DFT results

With MACE-MPA-0 (machine-learned potential), we obtain for TaW<sub>2</sub> (Fmmm) a unit cell volume of 201.2 Å³ and a number of formula units Z of 4.
With r2SCAN+D3(BJ), we obtain for HfS<sub>2</sub>SnTe<sub>2</sub> (P2/m) a unit cell volume (Z = 1) of 167.7 Å³.
With DFT-r2SCAN, we obtain for Na2PbTeO6 (R-3) a unit cell volume (hexagonal axes) of 369.9 Å³, a number of atoms in the cell of 30 and a volume per atom of 12.33 Å³.
With DFT-r2SCAN, we obtain for CuInTm<sub>2</sub> (Fm-3m) a unit cell volume (16 atoms) of 364.0 Å³ and a volume per atom of 22.75 Å³.
Calculations on anatase titanium dioxide (I4<sub>1</sub>/amd) with SCAN+rVV10 yield a unit-cell volume (12 atoms) of 136.3 Å³.
With DFT-PBE, we obtain for ordered In<sub>1.5</sub>Ga<sub>0.5</sub>O<sub>3</sub> (R3) a unit cell volume (hexagonal axes, 30 atoms) of 372.3 Å³ and a volume per atom of 12.41 Å³.
Calculations on ordered Y<sub>4</sub>Te<sub>0.5</sub>Se<sub>0.5</sub>S<sub>4</sub> (P-1) with DFT-r2SCAN yield a unit cell volume (18 atoms) of 452.0 Å³.
With DFT-r2SCAN, we obtain for LiMgAs (F-43m) a volume of the unit cell of 233.4 Å³ and a number of atoms in the cell of 12.
With DFT-PBEsol, we obtain for N<sub>3</sub>NbVZr (P6<sub>3</sub>22) a volume of the conventional unit cell (12 atoms) of 125.3 Å³.
With MACE-MPA-0 (machine-learned potential), we obtain for hexagonal Mg<sub>2</sub>Ni (P6<sub>2</sub>22) a volume of the conventional unit cell of 311.7 Å³ and a number of atoms in the cell of 18.
With DFT-PBEsol, we obtain for Au<sub>2</sub>Nb<sub>3</sub>S<sub>6</sub>Te (P-62m) a cell volume of 222.3 Å³, a number of formula units Z of 1 and a volume per atom of 18.53 Å³.
Calculations on 1T-germanium diiodide with rev-vdW-DF2 yield a cell volume V (Z = 1) of 107.6 Å³.
With DFT-r2SCAN, we obtain for BiZr<sub>3</sub> (I-4) a conventional cell volume of 772.8 Å³, a number of formula units Z of 8 and a volume per atom of 24.15 Å³.
With DFT-r2SCAN, we obtain for BaNaNiSn (Cmcm) a unit cell volume (16 atoms) of 569.3 Å³.
Calculations on Au<sub>6</sub>MgNi (P4/mmm) with DFT-r2SCAN yield a unit-cell volume of 132.2 Å³ and a number of formula units Z of 1.
With r2SCANh, we obtain for barium metatantalate (BaTa<sub>2</sub>O<sub>6</sub>) (P-31m) a cell volume (Z = 1) of 140.3 Å³.